Calculations on BaFeRuP2 in No. 119 with r²SCAN yield an elastic constant C11 of 154 GPa, an elastic constant C12 of 40.7 GPa, an elastic constant C13 of 58.3 GPa, an elastic constant C33 of 112 GPa, an elastic constant C44 of 40.2 GPa and an elastic constant C66 of 57.4 GPa.

With r²SCAN+U, we obtain for CoAlF6 in No. 2 an elastic constant C11 of 88.1 GPa, an elastic constant C12 of -18.2 GPa, an elastic constant C13 of 35.0 GPa, an elastic constant C22 of 90.6 GPa, an elastic constant C23 of 38.4 GPa and an elastic constant C33 of 154 GPa.

With r²SCAN, we obtain for HfZr4C5 in I4/mmm an elastic constant C11 of 467 GPa, an elastic constant C12 of 124 GPa, an elastic constant C13 of 109 GPa, an elastic constant C33 of 483 GPa, an elastic constant C44 of 169 GPa and an elastic constant C66 of 187 GPa.

Calculations on scacchite (MnCl2) in R-3m with r²SCAN+U+rVV10 yield an elastic constant C11 of 68.7 GPa, an elastic constant C12 of 21.7 GPa, an elastic constant C13 of 10.4 GPa, an elastic constant C33 of 26.0 GPa, an elastic constant C44 of 6.6 GPa and an elastic constant C14 of -1.7 GPa.

With r²SCAN, we obtain for Sc3TaCo4 in No. 123 an elastic constant C11 of 231 GPa, an elastic constant C12 of 79.7 GPa, an elastic constant C13 of 68.2 GPa, an elastic constant C33 of 226 GPa, an elastic constant C44 of 71.9 GPa and an elastic constant C66 of 75.6 GPa.

Calculations on Ti3Rh5 in No. 65 with r²SCAN yield an elastic constant C11 of 318 GPa, an elastic constant C12 of 180 GPa, an elastic constant C13 of 189 GPa, an elastic constant C22 of 318 GPa, an elastic constant C23 of 168 GPa and an elastic constant C33 of 332 GPa.

With r²SCAN, we obtain for Mg7In5 in C2/m an elastic constant C46 of -3.6 GPa.

With r²SCAN, we obtain for Sc4ZnGeC2 in No. 187 an elastic constant C11 of 193 GPa, an elastic constant C12 of 59.0 GPa, an elastic constant C13 of 47.8 GPa, an elastic constant C33 of 155 GPa and an elastic constant C44 of 51.1 GPa.